Simulation summary

| formula | symmetry | system | theory | remark | result |
|---|---|---|---|---|---|
| YRbS2 | R-3m, rhombohedral | sulfur vacancy | r2SCAN+rVV10 with HSE06 band edges | further charges may be stable | zero phonon line (hole capture at charge +1) 1.75 eV; mean phonon energy (hole capture at charge +1) 24 meV |
| Ba2YTaO6 | Fm-3m | Ba on Y's site | r2SCAN with HSE06 band edges | further charges may be stable; The perfect crystal gains by a distortion that a defect or a carrier set off in another calculation, so it is probably unstable at 0 K, and these numbers are for the undistorted form | zero phonon line (electron capture at charge 0) 3.85 eV; relaxation energy (electron capture at charge 0) 1.55 eV; mean phonon energy (electron capture at charge 0) 54 meV; classical barrier to nonradiative capture (electron capture at charge 0) 0.86 eV; emission peak if radiative (electron capture at charge 0) 2.30 eV; emission width at 300 K (electron capture at charge 0) 0.77 eV |
| Ba3Nb2O2(PO4)4 | P-1 | interstitial O | r2SCAN with HSE06 band edges | further charges may be stable | zero phonon line (electron capture at charge +1) 3.64 eV; relaxation energy (electron capture at charge +1) 1.60 eV; mean phonon energy (electron capture at charge +1) 81 meV; classical barrier to nonradiative capture (electron capture at charge +1) 0.65 eV; emission peak if radiative (electron capture at charge +1) 2.04 eV; emission width at 300 K (electron capture at charge +1) 0.89 eV |
| CuAu-I ordered GaInAs2 | - | arsenic-on-indium antisite defect | r2SCAN+rVV10 with HSE06 band edges | further charges may be stable | zero phonon line (electron capture at charge +2) 0.47 eV; relaxation energy (electron capture at charge +2) 0.17 eV; mean phonon energy (electron capture at charge +2) 21 meV; lower bound on the Huang Rhys factor (electron capture at charge +2) 7.9; classical barrier to nonradiative capture (electron capture at charge +2) 0.14 eV; emission peak if radiative (electron capture at charge +2) 0.30 eV |
| SnCuLa3Se7 | P63, hexagonal | lanthanum vacancy | r2SCAN+rVV10 with HSE06 band edges | - | zero phonon line (electron capture at charge -2) 1.08 eV; relaxation energy (electron capture at charge -2) 0.27 eV; mean phonon energy (electron capture at charge -2) 16 meV; lower bound on the Huang Rhys factor (electron capture at charge -2) 16.9; classical barrier to nonradiative capture (electron capture at charge -2) 0.60 eV; emission peak if radiative (electron capture at charge -2) 0.81 eV |
| Y4Ga2O9 | P21/c | Ga vacancy, site 4e at 0.09 0.67 0.39 | r2SCAN with HSE06 band edges | further charges may be stable | zero phonon line (electron capture at charge -2) 2.82 eV; relaxation energy (electron capture at charge -2) 1.30 eV; mean phonon energy (electron capture at charge -2) 54 meV; lower bound on the Huang Rhys factor (electron capture at charge -2) 23.9; classical barrier to nonradiative capture (electron capture at charge -2) 0.44 eV; emission peak if radiative (electron capture at charge -2) 1.52 eV |
| BeSiAsP | I212121, orthorhombic | arsenic vacancy | r2SCAN with HSE06 band edges | - | zero phonon line (hole capture at charge 0) 0.84 eV; relaxation energy (hole capture at charge 0) 0.18 eV; mean phonon energy (hole capture at charge 0) 37 meV; lower bound on the Huang Rhys factor (hole capture at charge 0) 4.9; classical barrier to nonradiative capture (hole capture at charge 0) 0.62 eV; emission peak if radiative (hole capture at charge 0) 0.67 eV |
| Ti3O3N2 | Cm, monoclinic | aluminum at the titanium position, 2a (0, 0, 0) | r2SCAN with HSE06 band edges | further charges may be stable | zero phonon line (electron capture at charge 0) 2.58 eV; relaxation energy (electron capture at charge 0) 0.75 eV; mean phonon energy (electron capture at charge 0) 67 meV; lower bound on the Huang Rhys factor (electron capture at charge 0) 11.1; classical barrier to nonradiative capture (electron capture at charge 0) 1.12 eV; emission peak if radiative (electron capture at charge 0) 1.83 eV |
| TiNb3O6 | R-3 | O vacancy, site 18f at 0.03 0.21 0.67 | r2SCAN with HSE06 band edges | - | zero phonon line (electron capture at charge +1) 1.05 eV; relaxation energy (electron capture at charge +1) 0.30 eV; mean phonon energy (electron capture at charge +1) 47 meV; lower bound on the Huang Rhys factor (electron capture at charge +1) 6.2; classical barrier to nonradiative capture (electron capture at charge +1) 0.48 eV; emission peak if radiative (electron capture at charge +1) 0.76 eV |
| V2ZrCaO8 | I-4m2, tetragonal | hydrogen interstitial | r2SCAN with HSE06 band edges | further charges may be stable | zero phonon line (hole capture at charge 0) 3.09 eV; relaxation energy (hole capture at charge 0) 0.99 eV; mean phonon energy (hole capture at charge 0) 75 meV; lower bound on the Huang Rhys factor (hole capture at charge 0) 13.3; classical barrier to nonradiative capture (hole capture at charge 0) 1.10 eV; emission peak if radiative (hole capture at charge 0) 2.09 eV |
| strontium yttrium oxide | Cmcm, orthorhombic | yttrium vacancy | r2SCAN with HSE06 band edges | - | zero phonon line (electron capture at charge -2) 2.69 eV; relaxation energy (electron capture at charge -2) 1.09 eV; mean phonon energy (electron capture at charge -2) 46 meV; lower bound on the Huang Rhys factor (electron capture at charge -2) 23.7; classical barrier to nonradiative capture (electron capture at charge -2) 0.59 eV; emission peak if radiative (electron capture at charge -2) 1.60 eV |
| scheelite-type lutetium orthovanadate | I41/a, tetragonal | chromium at the lutetium position | r2SCAN with HSE06 band edges | - | zero phonon line (electron capture at charge +1) 3.21 eV; relaxation energy (electron capture at charge +1) 1.10 eV; mean phonon energy (electron capture at charge +1) 54 meV; lower bound on the Huang Rhys factor (electron capture at charge +1) 20.2; classical barrier to nonradiative capture (electron capture at charge +1) 1.01 eV; emission peak if radiative (electron capture at charge +1) 2.11 eV |
| KZn2BO3Cl2 | R32, rhombohedral | beryllium at the boron position | r2SCAN with HSE06 band edges | further charges may be stable | zero phonon line (electron capture at charge 0) 3.50 eV; relaxation energy (electron capture at charge 0) 0.96 eV; mean phonon energy (electron capture at charge 0) 76 meV; classical barrier to nonradiative capture (electron capture at charge 0) 1.67 eV; emission peak if radiative (electron capture at charge 0) 2.54 eV; emission width at 300 K (electron capture at charge 0) 0.67 eV |
| trigonal yttrium oxyfluoride | - | nitrogen at the oxygen position | r2SCAN with HSE06 band edges | - | zero phonon line (electron capture at charge 0) 4.13 eV; relaxation energy (electron capture at charge 0) 1.23 eV; mean phonon energy (electron capture at charge 0) 49 meV; lower bound on the Huang Rhys factor (electron capture at charge 0) 25.0; classical barrier to nonradiative capture (electron capture at charge 0) 1.71 eV; emission peak if radiative (electron capture at charge 0) 2.90 eV |
| CsNaTiO3 | Cmcm | Cs on Na's site | r2SCAN with HSE06 band edges | - | zero phonon line (electron capture at charge +1) 4.33 eV; relaxation energy (electron capture at charge +1) 1.50 eV; mean phonon energy (electron capture at charge +1) 60 meV; lower bound on the Huang Rhys factor (electron capture at charge +1) 24.8; classical barrier to nonradiative capture (electron capture at charge +1) 1.33 eV; emission peak if radiative (electron capture at charge +1) 2.83 eV |
| lutetium pyrogermanate | P-1, triclinic | germanium-on-lutetium antisite defect, on the 2i (0.23, 0.45, 0.24) site | r2SCAN with HSE06 band edges | - | zero phonon line (hole capture at charge -1) 2.77 eV; relaxation energy (hole capture at charge -1) 1.22 eV; mean phonon energy (hole capture at charge -1) 53 meV; lower bound on the Huang Rhys factor (hole capture at charge -1) 23.0; classical barrier to nonradiative capture (hole capture at charge -1) 0.49 eV; emission peak if radiative (hole capture at charge -1) 1.54 eV |
| In2CaF8 | C2/m, monoclinic | native indium interstitial | r2SCAN with HSE06 band edges | further charges may be stable | zero phonon line (hole capture at charge +1) 4.41 eV; relaxation energy (hole capture at charge +1) 1.71 eV; mean phonon energy (hole capture at charge +1) 38 meV; lower bound on the Huang Rhys factor (hole capture at charge +1) 44.9; classical barrier to nonradiative capture (hole capture at charge +1) 1.07 eV; emission peak if radiative (hole capture at charge +1) 2.70 eV |
| Cd3MgTe4 | P-43m, cubic | hydrogen interstitial | r2SCAN+rVV10 with HSE06 band edges | - | zero phonon line (electron capture at charge 0) 1.27 eV; relaxation energy (electron capture at charge 0) 0.99 eV; mean phonon energy (electron capture at charge 0) 42 meV; classical barrier to nonradiative capture (electron capture at charge 0) 0.02 eV |
| ZnBa2Si2O7 | C2/c, monoclinic | lithium at the zinc position | r2SCAN with HSE06 band edges | further charges may be stable | zero phonon line (electron capture at charge 0) 4.39 eV; relaxation energy (electron capture at charge 0) 1.36 eV; mean phonon energy (electron capture at charge 0) 68 meV; lower bound on the Huang Rhys factor (electron capture at charge 0) 19.8; classical barrier to nonradiative capture (electron capture at charge 0) 1.70 eV; emission peak if radiative (electron capture at charge 0) 3.03 eV |
| NbMg2LaN4 | Pmn21, orthorhombic | lanthanum vacancy | r2SCAN with HSE06 band edges | further charges may be stable | zero phonon line (electron capture at charge -2) 2.12 eV; relaxation energy (electron capture at charge -2) 0.49 eV; mean phonon energy (electron capture at charge -2) 64 meV; lower bound on the Huang Rhys factor (electron capture at charge -2) 7.7; classical barrier to nonradiative capture (electron capture at charge -2) 1.34 eV; emission peak if radiative (electron capture at charge -2) 1.63 eV |
| CaAs2O6 | P-31m, trigonal | vanadium at the calcium position | r2SCAN with HSE06 band edges | further charges may be stable | zero phonon line (hole capture at charge 0) 3.12 eV; relaxation energy (hole capture at charge 0) 0.82 eV; mean phonon energy (hole capture at charge 0) 71 meV; lower bound on the Huang Rhys factor (hole capture at charge 0) 11.6; classical barrier to nonradiative capture (hole capture at charge 0) 1.61 eV; emission peak if radiative (hole capture at charge 0) 2.30 eV |
| alpha-strontium metasilicate | C2/c, monoclinic | native silicon interstitial | r2SCAN with HSE06 band edges | further charges may be stable | zero phonon line (hole capture at charge +1) 4.44 eV; relaxation energy (hole capture at charge +1) 2.11 eV; mean phonon energy (hole capture at charge +1) 49 meV; classical barrier to nonradiative capture (hole capture at charge +1) 0.65 eV; emission peak if radiative (hole capture at charge +1) 2.33 eV; emission width at 300 K (hole capture at charge +1) 0.88 eV |
| Al3InP4 | P-43m, cubic | phosphorus-on-indium antisite defect | DD-RSH-CAM | - | zero phonon line (hole capture at charge +1) 1.42 eV; relaxation energy (hole capture at charge +1) 0.29 eV; mean phonon energy (hole capture at charge +1) 42 meV; lower bound on the Huang Rhys factor (hole capture at charge +1) 7.0; classical barrier to nonradiative capture (hole capture at charge +1) 1.09 eV; emission peak if radiative (hole capture at charge +1) 1.13 eV |
| SrCaSi | Pnma | interstitial Si | r2SCAN with HSE06 band edges | - | zero phonon line (electron capture at charge +2) 0.59 eV; relaxation energy (electron capture at charge +2) 0.13 eV; emission peak if radiative (electron capture at charge +2) 0.46 eV; emission width at 300 K (electron capture at charge +2) 0.19 eV |